Simulation summary

formula	symmetry	functional	remark	result
Al$_5$Sb$_3$Se$_3$	Pmm2	r2SCAN and r2SCAN+rVV10	signs depend on the cell's orientation	ionic Pockels tensor component r$_{13}$^ion 0.33 pm/V; ionic Pockels tensor component r$_{42}$^ion -0.43 pm/V; ionic Pockels tensor component r$_{51}$^ion 0.48 pm/V; ionic Pockels tensor component r$_{23}$^ion -0.58 pm/V; ionic Pockels tensor component r$_{33}$^ion -0.08 pm/V
bismuth oxyiodate	Pca2$_1$	r2SCAN and r2SCAN+rVV10	signs depend on the cell's orientation	ionic Pockels tensor component r$_{33}$^ion 5.40 pm/V; ionic Pockels tensor component r$_{13}$^ion 5.17 pm/V; ionic Pockels tensor component r$_{51}$^ion 2.93 pm/V; ionic Pockels tensor component r$_{42}$^ion -1.57 pm/V; ionic Pockels tensor component r$_{23}$^ion -0.32 pm/V
Sr2MgSb2	Cmc21	r2SCAN and r2SCAN+rVV10	signs depend on the cell's orientation	ionic Pockels tensor component r$_{23}$^ion 1.16 pm/V; ionic Pockels tensor component r$_{42}$^ion 0.48 pm/V; ionic Pockels tensor component r$_{51}$^ion -0.13 pm/V; ionic Pockels tensor component r$_{33}$^ion -0.61 pm/V; ionic Pockels tensor component r$_{13}$^ion 0.62 pm/V
calcium tellurite	P2$_1$	DFT (r2SCAN)	signs depend on the cell's orientation	ionic Pockels tensor component r$_{32}$^ion -1.67 pm/V; ionic Pockels tensor component r$_{22}$^ion -1.14 pm/V; ionic Pockels tensor component r$_{43}$^ion -0.91 pm/V; ionic Pockels tensor component r$_{41}$^ion 0.66 pm/V; ionic Pockels tensor component r$_{61}$^ion -0.68 pm/V; ionic Pockels tensor component r$_{52}$^ion 0.25 pm/V
AuGeP	C2	DFT (r2SCAN)	signs depend on the cell's orientation	ionic Pockels tensor component r$_{32}$^ion -0.24 pm/V; ionic Pockels tensor component r$_{43}$^ion 0.21 pm/V; ionic Pockels tensor component r$_{12}$^ion -0.72 pm/V; ionic Pockels tensor component r$_{22}$^ion -0.64 pm/V; ionic Pockels tensor component r$_{61}$^ion 0.03 pm/V; ionic Pockels tensor component r$_{63}$^ion 0.04 pm/V
TlSbP$_2$S$_6$	P2$_1$	r2SCAN and r2SCAN+rVV10	signs depend on the cell's orientation	ionic Pockels tensor component r$_{22}$^ion -5.23 pm/V; ionic Pockels tensor component r$_{61}$^ion -4.59 pm/V; ionic Pockels tensor component r$_{12}$^ion -3.75 pm/V; ionic Pockels tensor component r$_{52}$^ion 2.19 pm/V; ionic Pockels tensor component r$_{41}$^ion 1.76 pm/V; ionic Pockels tensor component r$_{63}$^ion 1.27 pm/V
3R-tungsten diselenide	R3m	r2SCAN and r2SCAN+rVV10	signs depend on the cell's orientation	ionic Pockels tensor component r$_{33}$^ion 0.06 pm/V; ionic Pockels tensor component r$_{22}$^ion 0.09 pm/V; ionic Pockels tensor component r$_{51}$^ion 0.01 pm/V; ionic Pockels tensor component r$_{13}$^ion 0.01 pm/V
Zn$_3$Te$_2$Se	Cc	r2SCAN and r2SCAN+rVV10	signs depend on the cell's orientation	ionic Pockels tensor component r$_{33}$^ion 0.20 pm/V; ionic Pockels tensor component r$_{21}$^ion 0.11 pm/V; ionic Pockels tensor component r$_{62}$^ion 0.12 pm/V; ionic Pockels tensor component r$_{11}$^ion -0.13 pm/V; ionic Pockels tensor component r$_{42}$^ion -0.08 pm/V; ionic Pockels tensor component r$_{51}$^ion -0.09 pm/V
hexagonal lithium cadmium borate	-	DFT (r2SCAN)	signs depend on the cell's orientation	ionic Pockels tensor component r$_{11}$^ion -0.29 pm/V; ionic Pockels tensor component r$_{22}$^ion -0.55 pm/V
monocalcium aluminate	P6$_3$	DFT (r2SCAN)	signs depend on the cell's orientation	ionic Pockels tensor component r$_{33}$^ion -0.79 pm/V; ionic Pockels tensor component r$_{51}$^ion -0.52 pm/V; ionic Pockels tensor component r$_{41}$^ion -0.37 pm/V; ionic Pockels tensor component r$_{13}$^ion -0.28 pm/V
ZnBeS2	Pmn21	DFT (r2SCAN)	signs depend on the cell's orientation	ionic Pockels tensor component r$_{42}$^ion 0.06 pm/V; ionic Pockels tensor component r$_{23}$^ion 0.10 pm/V; ionic Pockels tensor component r$_{51}$^ion -0.15 pm/V; ionic Pockels tensor component r$_{13}$^ion -0.16 pm/V; ionic Pockels tensor component r$_{33}$^ion -0.05 pm/V
ScNbPt$_2$Sn$_2$	Pmn2$_1$	DFT (r2SCAN)	signs depend on the cell's orientation	ionic Pockels tensor component r$_{51}$^ion 0.67 pm/V; ionic Pockels tensor component r$_{13}$^ion 0.63 pm/V; ionic Pockels tensor component r$_{42}$^ion -0.49 pm/V; ionic Pockels tensor component r$_{23}$^ion -0.47 pm/V; ionic Pockels tensor component r$_{33}$^ion -0.08 pm/V
2H-MoSeS	P63mc	r2SCAN and r2SCAN+rVV10	signs depend on the cell's orientation	ionic Pockels tensor component r$_{33}$^ion 0.46 pm/V; ionic Pockels tensor component r$_{51}$^ion 0.04 pm/V; ionic Pockels tensor component r$_{13}$^ion 0.06 pm/V
VRuAs	F$\bar{4}$3m	DFT (r2SCAN)	signs depend on the cell's orientation	ionic Pockels tensor component r$_{41}$^ion -0.96 pm/V
ordered Cd$_{0.5}$Zn$_{0.5}$Te	Cm	r2SCAN and r2SCAN+rVV10	signs depend on the cell's orientation	ionic Pockels tensor component r$_{11}$^ion -0.42 pm/V; ionic Pockels tensor component r$_{42}$^ion 0.51 pm/V; ionic Pockels tensor component r$_{23}$^ion 0.25 pm/V; ionic Pockels tensor component r$_{31}$^ion 0.27 pm/V; ionic Pockels tensor component r$_{53}$^ion 0.21 pm/V; ionic Pockels tensor component r$_{33}$^ion -0.22 pm/V
AgHg$_2$AlS$_4$	I$\bar{4}$2m	DFT (r2SCAN)	signs depend on the cell's orientation	ionic Pockels tensor component r$_{41}$^ion 9.38 pm/V; ionic Pockels tensor component r$_{63}$^ion 3.20 pm/V